Simulation summary

At the r2SCAN with HSE06 band edges level, the Br(Se) defect in orthorhombic BaB2Se6 in Cmce (Wyckoff site 8f, x = 0, y = 0.1, z = 0.36, optimal growth conditions for forming this defect) (remark: further charges may be stable) shows a formation energy in the +1 charge state with the Fermi level at the valence band maximum of 0.66 eV and a formation energy in the -1 charge state with the Fermi level at the valence band maximum of 2.83 eV.